First-principles data

With r2SCAN+rVV10, we obtain for BiCl3 (space group P63) a magnetic moment per formula unit of 0.00 μB.

With r2SCAN+rVV10, we obtain for NbO2I (space group Ama2) a magnetic moment per formula unit of 0.00 μB.

With DFT-r2SCAN, we obtain for cobalt manganese iron nitride (CoMn4FeN4) (space group Cmmm) a magnetic moment per formula unit of 0.00 μB.

With DFT-PBEsol, we obtain for intermetallic TaVMoCu (space group F-43m) a magnetic moment per formula unit of 0.21 μB.

With r2SCAN+rVV10, we obtain for TaCO4 (space group I41/a) a magnetic moment per formula unit of 0.00 μB.

With r2SCAN+U+rVV10, we obtain for KCu6O8 (space group C2/m) a magnetic moment per formula unit of 0.00 μB.

With DFT-r2SCAN, we obtain for intermetallic CaY (space group P-3m1) a magnetic moment per formula unit of 0.67 μB.

With DFT-r2SCAN, we obtain for potassium europium copper fluoride (KEuCu2F8) (space group I422) a magnetic moment per formula unit of 8.00 μB.

With DFT-r2SCAN, we obtain for manganese cobalt silicide (MnCo2Si2) (space group P-3m1) a magnetic moment per formula unit of 0.00 μB.

With r2SCANh, we obtain for Bi17Sc6SbO36 (space group P1) a magnetic moment per formula unit of 0.00 μB.

Calculations on cesium mercury antimonide (CsHgSb) (space group C2/m) with r2SCAN+rVV10 yield a magnetic moment per formula unit of 0.00 μB.

Calculations on barium zirconium tin oxide (Ba2ZrSnO6) (space group Fm-3m) with DFT-r2SCAN yield a magnetic moment per formula unit of 0.00 μB.